DFT results

When DyCl3(021) deposited on CeO2(111) is calculated with r2SCAN+rVV10, the ideal work of separation is 0.45 J m-2, the minimum distance across the interface d_min is 2.30 Å and the interfacial dipole is 1.26 eV.
When Al1 Li1 Ni3 O5 (space group C2/m) is calculated with r2SCAN+U, the formation enthalpy is -1.9 eV per atom.
When face-centered cubic Pd is calculated with vdW-DF-cx, the bulk modulus B_0 is 196 GPa. In experiments on Pd (Fm-3m), the bulk modulus is 182 GPa (293 K).
When TiO2(112) (I41/amd) deposited on As2Te3(001) is calculated with r2SCAN+rVV10, the ideal work of separation is 0.243 J m-2, the minimum distance across the interface d_min is 2.89 Å and the interfacial dipole is 0.547 eV.
When BaHf2Sn4 (space group I4/mmm) is calculated with DFT (r2SCAN), the shear modulus μ is 23.9 GPa and the Young's modulus E is 64.3 GPa.
When I6 K2 Rb1 Tl3 (space group C2/m) is calculated with DFT (r2SCAN), the calculated direct gap E_g,dir is 3.471 eV.
We ran DFT (r2SCAN) on Cu1 Pd1 Sb2 Sr1 (space group I-4m2) and found that its DOS at the Fermi level is 0.25 per eV per atom.
We ran DFT (r2SCAN) on VRhAs (space group Pnma) (at 300 K) and found that its a-axis phonon thermal conductivity κ_ph is 7.4 W/(m K), its b-axis lattice thermal conductivity is 8.4 W/(m K) and its phonon thermal conductivity parallel to c is 8.0 W/(m K).
We ran DFT (r2SCAN) on Cr4 Cu1 Se8 Sn1 (space group F-43m) and found that its shear modulus μ is 25.4 GPa, its Young's modulus E is 67.8 GPa, its Poisson's ratio is 0.34, its ρ is 5.54 g/cc, its bulk modulus under hydrostatic loading is 69.4 GPa and its Ranganathan–Ostoja-Starzewski anisotropy index is 0.23.
When TiO2(101) (I41/amd) deposited on SrBi2O4(100) is calculated with r2SCAN+rVV10, the ideal work of separation is 0.535 J m-2, the minimum distance across the interface d_min is 1.79 Å and the interfacial dipole is 1.97 eV.
We ran hybrid DFT (HSE06) on Br12 Mn5 Ni1 (space group C2/m) and found that its largest magnitude of the magnetisation integrated over one Mn-centred atomic sphere is 4.56 μB and its largest magnitude of the magnetisation integrated over one Ni-centred atomic sphere is 1.65 μB.
When In2 Sc1 Y2(100) surface (space group P4/mbm) (d_slab = 15.6 Å) is calculated with DFT-PBEsol, the vacuum work function is 3.4 eV.
We ran DFT (r2SCAN) on Au1 Hf3 Ni2 Zn3 (space group P-62m) and found that its shear modulus μ is 65.1 GPa, its Young's modulus E is 171 GPa, its Poisson's ratio is 0.31, its ρ is 12.1 g/cc, its bulk modulus under hydrostatic loading is 151 GPa and its Ranganathan–Ostoja-Starzewski anisotropy index is 0.51.
When La2Ni2Cu (space group P4/mbm) is calculated with DFT (r2SCAN), the nearest-neighbour Ni–Ni distance is 2.44 Å, the minimum La–Ni interatomic distance is 2.81 Å and the minimum Ni–Cu interatomic distance is 2.93 Å.
We ran HSE06 + SOC on Al1 Cu1 Hg2 Te4 (space group Pmn21) and found that its S_undoped(600 K) is -507 μV K⁻¹ and its S_undoped(900 K) is -345 μV K⁻¹.
We ran DFT (r2SCAN) on Co1 Cu2 Pt3 (space group Cmmm) and found that its calculated E_gap with SO coupling is 0.00 eV.